Computed values

* ZrHfN2 (P4/mmm, tetragonal): DFT (PBEsol) volume of the conventional unit cell 46.32 Å³, number of formula units Z 1
* Hf6GaSb2 (P-62m, hexagonal): r2SCAN meta-GGA cell volume (9 atoms) 189.8 Å³